Simulation summary

DFT-r2SCAN predicts that tetragonal KNiOF2 (P4_2/mmc) has a mean atomic volume of 12.3 Å3/atom.
DFT-r2SCAN predicts that rutile MgF2 (T/K = 300) has a median free path ℓ of the phonons that carry heat of 16 nm, a median group velocity vg of the heat carriers of 3.9 km s⁻¹ and a median phonon lifetime (heat-carrying modes) of 4.2 ps.
r2SCAN+U shifted to the HSE06 gap predicts that monoclinic Rb(UO2)2(C2O4)2(OH)·2H2O (P2_1/m) has an energy at which direct absorption first reaches 1 per micrometre of 4.44 eV, a computed onset–gap separation (E_onset − E_gap) of 0.01 eV, an energy at which direct absorption first reaches 10 per micrometre of 4.63 eV, an α_direct at λ = 589 nm of 0.00 per μm and a η_max of an ideal 0.5 μm thick solar cell (direct transitions only) of 0.0 %.
DFT-r2SCAN gives YMg4Zn2 (Cmmm) a single-crystal elastic constant C44 of 49.1 GPa, a single-crystal elastic constant C55 of 54.8 GPa and a single-crystal elastic constant C66 of 28.4 GPa.
r2SCAN+rVV10 gives hexagonal La9Sb16Br3 (P6_3/m) a ΔEf of -1.25 eV per atom.
r2SCAN+rVV10 predicts that tetragonal InSn2Bi (P4/mmm) has a free-carrier plasma energy without interband screening of 7.76 eV, a lowest principal unscreened plasma frequency of 7.45 eV, a localised surface plasmon Q factor (−ε1/ε2) for 633 nm light of 1.2, a solar absorptance of an opaque sample of 17 %, a visible light transmission (VLT) through a 10 nm film of 11 % and a mean imaginary part of the interband dielectric function from 800 to 2500 nm of 59.
DFT-r2SCAN gives rhombohedral CaLaO2 (R-3m) a transparency bandwidth above the lowest plasmon energy of 0.30 eV, a photon-energy span of the hyperbolic band of 0.85 eV, a C*ab of 67, a CIE L* of 71, a CIE a* of 5 and a CIE b* of 67.
r2SCAN+SOC gives double perovskite Rb2LiYBr6 a spin-splitting parameter α of the conduction band of 0.00 eV Å.
r2SCAN+rVV10 predicts that triclinic C16H4N2S2F6 (P-1) has a rigidity modulus of 7.4 GPa, a Young's modulus of elasticity of 19.2 GPa, a Poisson ratio of 0.30, a mass density of 1.94 g/cm3, a bulk modulus under hydrostatic loading of 13.8 GPa and a Ranganathan–Ostoja-Starzewski anisotropy index of 5.7.
r2SCAN+rVV10 gives monoclinic Cs2CaThTe4 (P2/m) (T/K = 300) a lattice thermal conductivity κL in the a direction of 1.4 W/(m·K), a LTC along the b-axis of 1.7 W/(m·K) and a phonon thermal conductivity parallel to c of 1.4 W/(m·K).
DFT-r2SCAN predicts that La2TiPt3Si4 (P-4m2) has a modulus of the titanium nuclear quadrupole coupling e²Qq/h of 1.42 MHz and a highest Ti NQR frequency of 0.304 MHz.
DFT-r2SCAN gives monoclinic Cs3Y(PO4)2 (P2_1) an energy above the hull (EAH) of 0.0 meV/atom, a crystal binding energy relative to isolated atoms of 5.34 eV per atom and a mass density of 4.19 g/cm3.
optB88-vdW gives monoclinic Y4Hf3ZrAs4 (C2/m) (remark: doubtful: it includes the strain energy of another functional's geometry) a ΔEf of -0.97 eV per atom.
SG4 gives monoclinic Co3SiGe3 (Cm) a mean atomic volume of 13.2 Å3/atom.
DFT-r2SCAN gives CaHfRuO6 (P-31c) a local magnetic moment on Ru of 1.14 Bohr magnetons and a local magnetic moment on O of 0.06 Bohr magnetons.
DFT-r2SCAN gives the (001) surface of tetragonal SrAg2GeSi (I4mm) (outermost layer Ge, subsurface Sr and, on the other side, outermost layer 2 Ag, subsurface Si) an average surface energy of the two slab faces of 1.00 J m⁻² and a tensile surface stress averaged over both faces and all in-plane directions of -0.5 N/m.
r2SCAN+rVV10 predicts that orthorhombic CsSr2Cl5 (Immm) (remark: without LO-TO splitting) has a highest phonon wavenumber at q = 0 (without LO–TO splitting) of 245 cm⁻¹.
DFT-r2SCAN predicts that monoclinic Fe2P3Se (Pm) has a ΔEf of -0.34 eV per atom.
r2SCAN+rVV10 with HSE06 band edges predicts that Sb_i in monoclinic InAl2Sb3 (Cc) (growth conditions giving the lowest defect formation energy) (remark: further charges may be stable) has a formation energy (charge +3, Fermi level at VBM) of 2.47 eV, a formation energy (charge +2, Fermi level at VBM) of 2.70 eV, a formation energy (charge +1, Fermi level at VBM) of 3.00 eV, a formation energy (charge 0, Fermi level at VBM) of 3.31 eV, a formation energy (charge -1, Fermi level at VBM) of 3.99 eV and a formation energy (charge -2, Fermi level at VBM) of 6.08 eV.
r2SCANh gives triclinic (OF2)(PF5) (P1) a mean atomic volume of 15.2 Å3/atom.
DFT-r2SCAN gives BaCuPuS3 (Cmcm) a magnetization M of 0.83 μB/atom.
DFT (LDA) gives the (110) surface of tetragonal NbIr8 (I4/mmm) (11.6 Å thick film) a density of states within about 0.2 eV of the Fermi energy of 1.139 states/eV per atom.
HSE12s predicts that tetragonal TaNi2Si2 (I4/mmm) has a lowest q = 0 optical phonon frequency ν_opt (minus sign if imaginary) of 137.1 cm⁻¹.
r2SCAN+U gives monoclinic RbK2NpBr6 (P2_1/c) an energy above the hull (EAH) of 31 meV/atom and a mass density of 3.77 g/cm3.
DFT-r2SCAN gives tetragonal La2NiPt3As4 (P-4m2) a modulus of the nickel nuclear quadrupole coupling e²Qq/h of 1.99 MHz and a highest Ni NQR frequency of 0.997 MHz.
r2SCAN+rVV10 gives PrNdH2I4 (P-6m2) an average electron effective mass of 0.92 m_e.
DFT-r2SCAN gives tetragonal Au4GaAl (P4/mmm) a real part of the relative permittivity at 633 nm of -11 and an imaginary part of the dielectric function at 633 nm of 17.
r2SCAN with HSE06 band edges gives Nd_K in NaCl-type KH (remark: 4f levels left out) a (2+/+) defect level above the top of the valence band of 2.42 eV, a (2+/+) defect level below the bottom of the conduction band of 2.08 eV, a (+/0) defect level above the top of the valence band of 3.49 eV, a donor ionization energy (+/0) of 1.01 eV, an acceptor ionization energy (0/-) of 4.38 eV and a (0/-) defect level below the bottom of the conduction band of 0.12 eV.
DFT-r2SCAN gives Sr3Pd3Ga2 (Cmcm) a ρλ figure of merit along the worst transport axis of 52.9 ×10⁻¹⁶ Ω m².
DFT-r2SCAN predicts that orthorhombic FeGeOS (P2_12_12_1) has a rigidity modulus of 25.0 GPa, a Young's modulus of elasticity of 63.8 GPa, a Poisson ratio of 0.28, a mass density of 4.10 g/cm3, a bulk modulus under hydrostatic loading of 45.6 GPa and a Ranganathan–Ostoja-Starzewski anisotropy index of 1.1.
DFT-r2SCAN gives Ca6Mg2O (Fm-3m) a mean atomic volume of 29.8 Å3/atom.
DFT-r2SCAN predicts that the (100) surface of tetragonal ErCo2Si2 (I4/mmm) (3.8 Å thick film) has a computed VBM–CBM gap of 0.00 eV.